Computed values

| Formula | Symmetry | Method | Result |
|---|---|---|---|
| triclinic BiAl2Se5 | #2 | r2SCAN+rVV10 | volume of the unit cell (Z = 2) 455.4 Å³ |
| tetragonal NaAgCdGeO4 | #82 | GGA-PBEsol | volume of the unit cell 232.9 Å³; number of atoms in the cell 16; volume per atom 14.55 Å³ |